r2SCAN + SOC run on BaY4Si5O17 (P21/m) finished: spin splitting of the valence band = 0.00 meV, α (VB spin splitting) = 0.00 eV Å, CB spin splitting = 0.00 meV, spin-splitting parameter α of the conduction band = 0.00 eV Å
r2SCAN + SOC run on BaMgTaN3 (Cmcm) finished: spin splitting of the valence band = 0.00 meV, α (VB spin splitting) = 0.00 eV Å, CB spin splitting = 0.00 meV, spin-splitting parameter α of the conduction band = 0.00 eV Å
r2SCAN + SOC run on NaPb2LaBr8 (P2/m) finished: spin splitting of the valence band = 0.00 meV, α (VB spin splitting) = 0.00 eV Å, CB spin splitting = 0.00 meV, spin-splitting parameter α of the conduction band = 0.00 eV Å
r2SCAN + SOC run on beta-Zn2(SeO3)Cl2 finished: spin splitting of the valence band = 0.00 meV, α (VB spin splitting) = 0.00 eV Å, CB spin splitting = 0.00 meV, spin-splitting parameter α of the conduction band = 0.00 eV Å
r2SCAN + SOC run on CuInSnSe4 (Imma) finished: spin splitting of the valence band = 0.00 meV, α (VB spin splitting) = 0.00 eV Å, CB spin splitting = 0.00 meV, spin-splitting parameter α of the conduction band = 0.00 eV Å
r2SCAN + SOC run on HfNH (F-43m) finished: spin splitting of the valence band = 6 meV, CB spin splitting = 0.00 meV
r2SCAN + SOC run on Li2LaNpO6 (R-3) finished: spin splitting of the valence band = 0.00 meV, α (VB spin splitting) = 0.00 eV Å, CB spin splitting = 0.00 meV, spin-splitting parameter α of the conduction band = 0.00 eV Å
r2SCAN + SOC run on CsNaP3 (Fmmm) finished: spin splitting of the valence band = 0.00 meV, α (VB spin splitting) = 0.00 eV Å, CB spin splitting = 0.00 meV, spin-splitting parameter α of the conduction band = 0.00 eV Å
r2SCAN + SOC run on TlSc5S8 (C2/m) finished: spin splitting of the valence band = 0.00 meV, α (VB spin splitting) = 0.00 eV Å, CB spin splitting = 0.00 meV, spin-splitting parameter α of the conduction band = 0.00 eV Å
r2SCAN + SOC run on C18H22Cl4N6O4Pt (P-1) finished: spin splitting of the valence band = 0.00 meV, α (VB spin splitting) = 0.00 eV Å, CB spin splitting = 0.00 meV, spin-splitting parameter α of the conduction band = 0.00 eV Å
r2SCAN + SOC run on C6H5NO5S (P-1) finished: spin splitting of the valence band = 0.00 meV, α (VB spin splitting) = 0.00 eV Å, CB spin splitting = 0.00 meV, spin-splitting parameter α of the conduction band = 0.00 eV Å
r2SCAN + SOC run on Ba2SrTe3 (Immm) finished: spin splitting of the valence band = 0.00 meV, α (VB spin splitting) = 0.00 eV Å, CB spin splitting = 0.00 meV, spin-splitting parameter α of the conduction band = 0.00 eV Å
r2SCAN + SOC run on Ba4Ta2O9 (P-3c1) finished: spin splitting of the valence band = 0.00 meV, α (VB spin splitting) = 0.00 eV Å, CB spin splitting = 0.00 meV, spin-splitting parameter α of the conduction band = 0.00 eV Å
r2SCAN + SOC run on Cs4KBr5 (I4/mmm) finished: spin splitting of the valence band = 0.00 meV, α (VB spin splitting) = 0.00 eV Å, CB spin splitting = 0.00 meV, spin-splitting parameter α of the conduction band = 0.00 eV Å
r2SCAN + SOC run on C2H6NI2 (P-1) finished: spin splitting of the valence band = 0.00 meV, α (VB spin splitting) = 0.00 eV Å, CB spin splitting = 0.00 meV, spin-splitting parameter α of the conduction band = 0.00 eV Å
r2SCAN + SOC run on Rb2ZnTiS4 (Fddd) finished: spin splitting of the valence band = 0.00 meV, α (VB spin splitting) = 0.00 eV Å, CB spin splitting = 0.00 meV, spin-splitting parameter α of the conduction band = 0.00 eV Å
r2SCAN + SOC run on GeBrF (P21/m) finished: spin splitting of the valence band = 0.00 meV, α (VB spin splitting) = 0.00 eV Å, CB spin splitting = 0.00 meV, spin-splitting parameter α of the conduction band = 0.00 eV Å
r2SCAN + SOC run on C22H8F14N2O4 (P-1) finished: spin splitting of the valence band = 0.00 meV, α (VB spin splitting) = 0.00 eV Å, CB spin splitting = 0.00 meV, spin-splitting parameter α of the conduction band = 0.00 eV Å
r2SCAN + SOC run on Ag2CuAsO4 (P1) finished: spin splitting of the valence band = 37 meV, CB spin splitting = 0.00 meV, spin-splitting parameter α of the conduction band = 0.12 eV Å
r2SCAN + SOC run on CsAuSe2S (C2/c) finished: spin splitting of the valence band = 0.00 meV, α (VB spin splitting) = 0.00 eV Å, CB spin splitting = 0.00 meV, spin-splitting parameter α of the conduction band = 0.00 eV Å
r2SCAN + SOC run on FrTl5F6 (C2/m) finished: spin splitting of the valence band = 0.00 meV, α (VB spin splitting) = 0.00 eV Å, CB spin splitting = 0.00 meV, spin-splitting parameter α of the conduction band = 0.00 eV Å
r2SCAN + SOC run on TlRuO4Cl (C2/m) finished: spin splitting of the valence band = 0.00 meV, α (VB spin splitting) = 0.00 eV Å, CB spin splitting = 0.00 meV, spin-splitting parameter α of the conduction band = 0.00 eV Å
r2SCAN + SOC run on Rb2PtI4Cl2 (C2/m) finished: spin splitting of the valence band = 0.00 meV, α (VB spin splitting) = 0.00 eV Å, CB spin splitting = 0.00 meV, spin-splitting parameter α of the conduction band = 0.00 eV Å
r2SCAN + SOC run on AgAlSeS (Cc) finished: spin splitting of the valence band = 11 meV, α (VB spin splitting) = 0.19 eV Å, CB spin splitting = 0.00 meV